Computed values

When ScBi2SeS3Cl in #8 is calculated with r²SCAN, the volume per atom is 25 Å3/atom.
We ran r2SCAN+rVV10 on RbPH in #1 and found that its ΔE(VB1–VB2) is 0.27 eV.
When ZnSc4Se3 in #65 is calculated with r²SCAN, the interband part of Im ε(ω) at a photon energy of 3 eV is 5.4 and the interband part of Im ε(ω) at a photon energy of 5 eV is 6.6.
We ran r²SCAN on Ti5Ru6Ga in Immm and found that its Ti 3d partial density of states at the Fermi level per eV per Ti atom is 0.19, its Ru 4d partial density of states at the Fermi level per eV per Ru atom is 0.14, its Ga 4s partial density of states at the Fermi level per eV per Ga atom is 0.033 and its Ga 4p partial density of states at the Fermi level per eV per Ga atom is 0.23.